CuAlSeTe (I2$_{1}$2$_{1}$2$_{1}$, No. 24) by HSE06 => conventional cell volume 396.0 Å³, number of atoms in the cell 16
AsSe (P2$_{1}$/c, No. 14) by r2SCAN+D3(BJ) => cell volume V (32 atoms) 857.3 Å³